Compound; Space group; System; Theory; Remark; Result
Na3Y3(BO3)4; P63mc; -; DFT (r2SCAN); -; "vibrational Helmholtz free energy at 50 K 88 meV/atom; vibrational Helmholtz free energy at 100 K 86 meV/atom; vibrational Helmholtz free energy at 200 K 77 meV/atom; vibrational Helmholtz free energy at 298 K 61 meV/atom; vibrational Helmholtz free energy at 600 K -19 meV/atom; vibrational Helmholtz free energy at 1000 K -178 meV/atom"
monoclinic Ag₅Rh₂F₁₂; C2/m; -; DFT (r2SCAN); -; "m*_DOS (electrons) 8.4 m_e; effective density of states in the conduction band at 300 K 6.1e+20 cm⁻³; energy offset of the next same-spin conduction band 0.56 eV; hole effective mass 6.8 m_e; hole density-of-states effective mass 5.8 m_e; 300 K effective density of valence-band states NV 3.5e+20 cm⁻³"
orthorhombic Ta₃Cr; Immm; -; DFT (r2SCAN); -; "R at λ = 450 nm 56 %; R at λ = 550 nm 53 %; R at λ = 633 nm 54 %; R at λ = 650 nm 55 %"
Cu4Ni; I4/m; -; PBEsol+DMFT; -; "largest local d moment surviving at long times in the paramagnet 0.128 Bohr magnetons; instantaneous d-shell moment (maximum over sites) 0.959 Bohr magnetons; mass enhancement factor 1.341"
ZnPt2RhO6; Cmmm; -; DFT (r2SCAN); metallic, and in good metals electrons carry most of the heat; "bulk-to-shear modulus ratio 3.03; longitudinal sound velocity 5.66 km/s; transverse speed of sound 2.71 km/s; average speed of sound 3.05 km/s; Debye temperature TD 407 K; minimal lattice thermal conductivity (k_min) 1.2 W/m·K"
Heusler MgNi₂In(221) surface; -; NSP calculation; DFT (PBEsol); -; E_vac − EF 4.05 eV
La4PdPS2; P2/m; -; hybrid DFT (HSE06); -; compression modulus 75 GPa
hexagonal Y₃Cu₂In₃; P-62m; -; DFT (r2SCAN); -; "free-carrier plasma energy without interband screening 4.13 eV; lowest bare plasma energy over all polarisations 3.16 eV; energy of the lowest plasmon mode 12.72 eV; localized surface plasmon resonance quality factor −ε1/ε2 at 633 nm 0.42; fraction of incident sunlight absorbed by an opaque specimen 41 %; luminous transmittance T_lum for a 10 nm thin film 31 %"
Cs2KRuCl6; Fm-3m; -; r2SCAN+rVV10; -; magnetic moment per atom 0.10 μB/atom
Zr2Pd2Ag2InAl; P-4m2; -; DFT (r2SCAN); -; "electric field gradient Vzz at Pd 2.85 ×10²¹ V/m²; Pd quadrupolar asymmetry parameter ηQ 0.73; Pd quadrupolar coupling magnitude 45.5 MHz; highest pure quadrupole resonance frequency of palladium 12.6 MHz; electric field gradient Vzz at Ag 1.35 ×10²¹ V/m²; Ag quadrupolar asymmetry parameter ηQ 0.84"
monoclinic copper antimony disulphide (CuSbS₂); Cc; -; DFT (r2SCAN); -; "effective electron mass at 8° to the ab-plane normal 0.45 m_e; b-axis electron effective mass 0.92 m_e; electron mass 8° off the a-axis 3.5 m_e"
tetragonal Sr₃PbTe₄; P4/mmm; -; DFT (r2SCAN); -; average electron effective mass 0.18 m_e